{"formula": "monoclinic Pr4CuO7", "sg": "C2/m", "xc": "r²SCAN", "electron mass parallel to the b-axis [m_e]": 0.61, "electron effective mass at 2° from the a axis [m_e]": 11}
{"formula": "orthorhombic CaB2S4", "sg": "Cccm", "case": "p-type transport", "xc": "r2SCAN + spin-orbit coupling", "Seebeck coefficient (1e+18 cm⁻³ doping, 900 K) [μV K⁻¹]": 709, "Seebeck coefficient (1e+19 cm⁻³ doping, 900 K) [μV K⁻¹]": 511, "Seebeck coefficient (1e+20 cm⁻³ doping, 900 K) [μV K⁻¹]": 314, "Seebeck coefficient (1e+21 cm⁻³ doping, 900 K) [μV K⁻¹]": 133}
{"formula": "hexagonal rubidium antimonide", "case": "V_{Sb}", "xc": "r2SCAN+rVV10 with HSE06 band edges", "remark": "further charges may be stable", "ZPL energy for electron capture by the +2 charge state [eV]": 0.44, "relaxation energy E_rel (electron capture, initial charge +2) [eV]": 0.14, "free-to-bound emission peak (radiative electron capture, initial q = +2) [eV]": 0.31, "luminescence band width at 300 K for capture of an electron by the defect with charge +2 [eV]": 0.20}
{"formula": "Sc3S4", "sg": "C2/m", "xc": "r²SCAN", "heat of formation [eV atom⁻¹]": -2.26}